Simulation summary

MACE-MPA-0 (machine-learned potential) gives TiSi in Fm-3m a cell volume V of 128.8 Å³ and a number of atoms in the cell of 8. r²SCAN+rVV10 predicts that Ga1 K1 S6 Sn2 in P1 has a unit cell volume of 260.3 Å³ and a number of atoms in the cell of 10. GGA-PBEsol gives F5 Na1 in I41/amd a unit-cell volume of 321.2 Å³, a number of atoms in the cell of 24 and a volume per atom of 13.38 Å³. r2SCAN meta-GGA gives Al1 Pd5 Sc4 in P4/mmm a unit cell volume (10 atoms) of 171.5 Å³. BEEF-vdW predicts that post-perovskite calcium iridate has a conventional cell volume of 235.4 Å³ and a number of formula units Z of 4. r2SCAN meta-GGA predicts that stannite Cu2HgSiTe4 in I-42m has a cell volume V (16 atoms) of 448.2 Å³. r2SCAN meta-GGA gives Li2 Pt1 Sb1 in F-43m a conventional cell volume (16 atoms) of 253.2 Å³. HSE06 hybrid DFT gives Pd1 Rb2 S1 in Cmcm a cell volume V of 452.8 Å³ and a number of formula units Z of 4. GGA-PBE gives Ca2Si in Fm-3m a unit cell volume of 367.6 Å³ and a number of formula units Z of 4. SG4 gives rocksalt hafnium nitride in Fm-3m a volume of the conventional unit cell (8 atoms) of 90.45 Å³. r2SCAN meta-GGA predicts that In2 Mg1 N4 Sn1 in I-42m has a unit cell volume (16 atoms) of 236.3 Å³ and a volume per atom of 14.77 Å³. r²SCAN+U gives CsK2FeO4 in I-42m a conventional cell volume (Z = 2) of 321.9 Å³ and a volume per atom of 20.12 Å³. EAM (force field) predicts that Co2 Cu1 Fe2 Pt4 in C2/m has a volume of the conventional unit cell (18 atoms) of 226.3 Å³. DFT-LDA predicts that calcium molybdate (CaMoO4) in I41/a has a cell volume of 291.7 Å³, a number of formula units Z of 4 and a volume per atom of 12.15 Å³. r²SCAN+rVV10 gives Al2 Ga1 Zn1 in R3m a unit cell volume (hexagonal axes) of 189.2 Å³ and a number of atoms in the cell of 12. r2SCAN meta-GGA gives Sc4Ru2CuIn in R-3m a unit cell volume (hexagonal axes, 24 atoms) of 427.0 Å³ and a volume per atom of 17.79 Å³. GGA-PBE gives Ni1 Sc6 Si3 in Amm2 a unit cell volume (Z = 2) of 382.6 Å³. PET-OMat-S (machine-learned potential) gives Al1 Ca1 Ge1 Pd1 in R3m a unit cell volume (hexagonal axes, Z = 3) of 254.3 Å³ and a volume per atom of 21.19 Å³. SevenNet-0 (machine-learned potential) predicts that Al2 O6 Pb1 Zr1 in P4/mmm has a cell volume V (10 atoms) of 105.3 Å³. r²SCAN+rVV10 gives Se2 Te4 V3 in C2/m a unit cell volume of 439.9 Å³ and a number of formula units Z of 2. rVV10 predicts that zinc silicon nitride (ZnSiN2) in P-6m2 has a unit cell volume of 49.19 Å³ and a number of atoms in the cell of 4. GGA-PBEsol predicts that Al1 Ga1 Mg1 O24 Si10 in P1 has a volume of the conventional unit cell of 765.9 Å³, a number of formula units Z of 1 and a volume per atom of 20.70 Å³. DFT-LDA predicts that Ge2 In1 Sb1 Te5 in R3m has a cell volume (hexagonal axes) of 772.1 Å³ and a number of formula units Z of 3. r2SCAN meta-GGA gives Ag2 Cd1 S4 Si1 in Pmn21 a volume of the conventional unit cell of 356.0 Å³, a number of atoms in the cell of 16 and a volume per atom of 22.25 Å³. GGA-PBEsol predicts that BiSb6As in R3m has a unit cell volume (hexagonal axes, Z = 3) of 712.8 Å³ and a volume per atom of 29.70 Å³. PBE+D3(BJ) gives Mo3 Nb1 S8 in Imm2 a unit cell volume of 420.0 Å³ and a number of formula units Z of 2. HSE06 hybrid DFT predicts that Hf2Zr4FeSn2 in Amm2 has a conventional cell volume of 379.2 Å³, a number of formula units Z of 2 and a volume per atom of 21.07 Å³. r2SCAN meta-GGA predicts that LiIO4 in P21212 has a unit cell volume (12 atoms) of 130.6 Å³. PET-OMat-S (machine-learned potential) gives Co1 Rh1 Ta4 in P4/mcc a conventional cell volume (12 atoms) of 197.0 Å³. HSE06 hybrid DFT predicts that C2 N1 Ti3 in I4/mmm has a unit-cell volume (Z = 2) of 116.8 Å³. r²SCAN+rVV10 predicts that bismuth disulfide (BiS2) in C2/m has a volume of the unit cell (Z = 8) of 576.2 Å³. GGA-PBEsol gives C1 O1 W2 in P-6m2 a cell volume (4 atoms) of 42.79 Å³.